DFT results

Formula & Space group & System & Theory & Remark & Result \\
\hline
BiGaLa4N & No. 63 & - & r2SCAN+rVV10 & - & bulk modulus K 59 GPa \\
PdInSb & Fmmm & - & MACE-MPA-0 (machine-learned potential) & - & isotropic shear modulus μ (Hill approximation) 19.75 GPa; Young's modulus (Voigt–Reuss–Hill average) 54.70 GPa; Poisson's ratio (Hill) 0.384; polycrystalline longitudinal sound velocity 3.473 km/s; polycrystalline shear wave velocity 1.505 km/s; elastic-constant Debye temperature T_D 181.3 K \\
TlBS2 & R-3m & holes & r2SCAN + SOC & - & thermopower at 600 K for a doping level of 1e+18 cm⁻³ 768 μV/K; thermopower at 600 K for a doping level of 1e+19 cm⁻³ 569 μV/K; thermopower at 600 K for a doping level of 1e+20 cm⁻³ 371 μV/K; thermopower at 600 K for a doping level of 1e+21 cm⁻³ 172 μV/K \\
Zr6FeGa2 & P-62m & (10-10) surface & r2SCAN & - & surface energy σ 1.73 J/m² \\
Al13S21Tl3 & No. 8 & - & r2SCAN + SOC & - & spin-splitting energy ΔE (VB) 2 meV; SOC-induced conduction-band spin splitting 77 meV; conduction band spin splitting parameter α_c 0.44 eV Å \\
Ca2Ga2GeO7 & No. 4 & mobile electrons & HSE06 + SOC & - & maximum S²σ/τ at 300 K 2.6 ×10¹⁰ W/(m K² s); maximum S²σ/τ at 600 K 7.3 ×10¹⁰ W/(m K² s); maximum S²σ/τ at 900 K 13 ×10¹⁰ W/(m K² s) \\
Sr2AuScO4 & Pbcn & - & r2SCAN & - & D_calc 6.01 g/cm³; ΔE vs. competing phases 43 meV atom⁻¹; cohesive energy of the solid 5.54 eV atom⁻¹ \\
Ag5F2S4V & No. 38 & valence-band holes & HSE06 + SOC & - & thermopower at 300 K for a doping level of 1e+18 cm⁻³ 616 μV/K; thermopower at 300 K for a doping level of 1e+19 cm⁻³ 418 μV/K; thermopower at 300 K for a doping level of 1e+20 cm⁻³ 225 μV/K; thermopower at 300 K for a doping level of 1e+21 cm⁻³ 63 μV/K \\
Al3Si2Zr3 & No. 189 & - & r2SCAN & - & Zr 4d contribution to N(E_F) in states per eV per Zr atom 0.99; Al 3p contribution to N(E_F) in states per eV per Al atom 0.12; Si 3p contribution to N(E_F) in states per eV per Si atom 0.064 \\
GaMgMoO4 & No. 74 & for T = 300 K & r2SCAN+U & - & percentage ratio of third-order to harmonic forces under classical thermal sampling 16; four-phonon percentage of the total scattering rate of heat-carrying phonons 3; percentage of lattice thermal conductivity from wave-like tunnelling 1 \\
Ba4PdSn & No. 15 & - & r2SCAN & - & occupation n_5p per Sn atom 4.3; occupied Sn 5p band center relative to the Fermi level -1.21 eV \\
GePtZr & No. 62 & mobile electrons & r2SCAN + SOC & The undoped crystal's own electrons and holes change the coefficient by 10 μV/K or more up to 10²⁰ per cm³ at 300 K, up to 10²⁰ at 600 K and up to 10²¹ at 900 K, and the second set's often at heavier doping and lower temperature too. Those values hang on the overlap, and on giving electrons and holes the same relaxation time. HSE06 gives these bands no gap & thermopower at 300 K for a doping level of 1e+18 cm⁻³ -27 μV/K; thermopower at 300 K for a doping level of 1e+19 cm⁻³ -29 μV/K; thermopower at 300 K for a doping level of 1e+20 cm⁻³ -40 μV/K; thermopower at 300 K for a doping level of 1e+21 cm⁻³ -27 μV/K \\
Ag3Ca6Ge5 & No. 8 & (010) surface plane, Ag3Ca6Ge5 termination above Ag3Ca6Ge5 & r2SCAN & - & workfunction 3.54 eV \\
La4NiO8 & No. 65 & uniaxial strain ε = +0.5% along [001] & LDA & - & calculated energy gap 0.60 eV \\
IrRhTi2 & No. 65 & - & r2SCAN & - & occupation n_3d per Ti atom 2.8; occupied Ti 3d band center relative to the Fermi level -2.74 eV; occupation n_4d per Rh atom 8.3; occupied Rh 4d band center relative to the Fermi level -3.38 eV; occupation n_5d per Ir atom 8.0; occupied Ir 5d band center relative to the Fermi level -3.75 eV \\
V3O4 & P2/c & (010) surface & r2SCAN & - & surface energy σ 1.44 J/m² \\